1. MgBa2 [I4/mcm]: r²SCAN net magnetization 0.13 μ_B/atom
2. Cs2CeP2O8 [P-3m1], compare: mixture: PBE equilibrium volume V_0 (GGA-PBE) 21.01 Å^3/atom, PBE formation energy -2.578 eV/atom
3. zinc-blende ZnS [F-43m]: PBEsol polycrystalline shear modulus in the Voigt-Reuss-Hill approximation 34.52 GPa, polycrystalline Young's modulus (Hill) 90.41 GPa, elastic modulus C11 106.7 GPa, elastic modulus C12 65.34 GPa, elastic modulus C44 48.63 GPa, frequency of the highest optical mode at Γ in the computed cell 323.2 cm^-1; vs experiment: shear modulus 32.3 GPa (sphalerite, isotropic polycrystal average), Young's modulus 74.5 GPa (Cleartran grade), C11 107.9 GPa (cubic, single crystal, 298 K), C12 65 GPa (sphalerite, single crystal, 298 K), C44 46 GPa (cubic)
4. Sc2Ba3O5S [P4/mmm]: r²SCAN ion-clamped dielectric constant 4.47, frequency of the softest optical mode at the Brillouin-zone center 60 cm^-1, maximum zone-center phonon frequency with LO-TO splitting 773 cm^-1
5. wurtz-stannite CdLi2GeO4: G₀W₀@r²SCAN (with r²SCAN's spin-orbit coupling added) calculated min. direct gap (G0W0, incl. SOC) 5.20 eV, calculated energy difference between the lowest direct and fundamental quasiparticle gaps (G₀W₀ including spin–orbit coupling) 0.21 eV
6. HfTa2C3 [I4/mmm]: PBE formation energy -0.78 eV/atom
7. ordered Sn0.2Si0.8C [I-4], N_C (next to 4 Si), 1 in 20: PBEsol unit-cell parameter a 7.068 angstrom, unit-cell parameter c 4.489 angstrom, ⟨d_NN⟩ (dopant site, 4-fold coordination) 1.939 angstrom, relative change in volume per atom -0.513 %
8. Ga2S3 [C2/m]: r²SCAN average distance from the S site to the atoms in its nearest-neighbour shell 2.395 angstrom